First-principles data

r2SCAN+rVV10 gives Ba2CeThP4 [P2/m] a main component V$_{zz}$ of the EFG tensor at Th of 11.3 ×10²¹ V/m², an EFG asymmetry (Th) of 0.03, a Th quadrupolar coupling magnitude of 849 MHz and a position of the highest-frequency peak in the thorium NQR spectrum of 255 MHz.
r2SCAN+rVV10 gives Y5AsSe5 [C2/m] a main component V$_{zz}$ of the EFG tensor at As of 1.87 ×10²¹ V/m², an EFG asymmetry (As) of 0.52, an As quadrupolar coupling magnitude of 14.0 MHz and a position of the highest-frequency peak in the arsenic NQR spectrum of 7.32 MHz.
r2SCAN meta-GGA gives MoMn4Ir [F-43m] a main component V$_{zz}$ of the EFG tensor at Mo of -5.69 ×10²¹ V/m², an EFG asymmetry (Mo) of 0.00, a Mo quadrupolar coupling magnitude of 3.02 MHz, a position of the highest-frequency peak in the molybdenum NQR spectrum of 0.907 MHz, a main component V$_{zz}$ of the EFG tensor at Mn of -3.76 ×10²¹ V/m² and an EFG asymmetry (Mn) of 0.03.
r2SCAN meta-GGA gives orthorhombic NaGe$_2$N$_3$ [Cmc2$_1$] a main component V$_{zz}$ of the EFG tensor at Na of -0.68 ×10²¹ V/m², an EFG asymmetry (Na) of 0.95, a Na quadrupolar coupling magnitude of 1.72 MHz, a position of the highest-frequency peak in the sodium NQR spectrum of 0.982 MHz, a main component V$_{zz}$ of the EFG tensor at Ge of -7.58 ×10²¹ V/m² and an EFG asymmetry (Ge) of 0.16.
r2SCAN meta-GGA gives Sc3Ge2S [Immm] a main component V$_{zz}$ of the EFG tensor at Ge of 8.33 ×10²¹ V/m², an EFG asymmetry (Ge) of 0.44, a Ge quadrupolar coupling magnitude of 39.5 MHz, a position of the highest-frequency peak in the germanium NQR spectrum of 6.47 MHz, a main component V$_{zz}$ of the EFG tensor at S of -0.50 ×10²¹ V/m² and an EFG asymmetry (S) of 0.69.
r2SCAN meta-GGA gives trigonal NiRhZn [P$\bar{3}$m1] a main component V$_{zz}$ of the EFG tensor at Rh of -1.31 ×10²¹ V/m², an EFG asymmetry (Rh) of 0.00, a main component V$_{zz}$ of the EFG tensor at Zn of -1.09 ×10²¹ V/m², an EFG asymmetry (Zn) of 0.00, a Zn quadrupolar coupling magnitude of 3.22 MHz and a position of the highest-frequency peak in the zinc NQR spectrum of 0.967 MHz.
r2SCAN+rVV10 predicts that orthorhombic Ba$_2$MgS$_3$ [Pnma] has a main component V$_{zz}$ of the EFG tensor at Mg of 0.34 ×10²¹ V/m², an EFG asymmetry (Mg) of 0.43, a Mg quadrupolar coupling magnitude of 1.65 MHz and a position of the highest-frequency peak in the magnesium NQR spectrum of 0.480 MHz.
r2SCAN meta-GGA predicts that tetragonal FePd$_6$Ga [P4/mmm] has a main component V$_{zz}$ of the EFG tensor at Fe of 0.73 ×10²¹ V/m², an EFG asymmetry (Fe) of 0.00, a main component V$_{zz}$ of the EFG tensor at Ga of -0.13 ×10²¹ V/m², an EFG asymmetry (Ga) of 0.00, a Ga quadrupolar coupling magnitude of 0.533 MHz and a position of the highest-frequency peak in the gallium NQR spectrum of 0.266 MHz.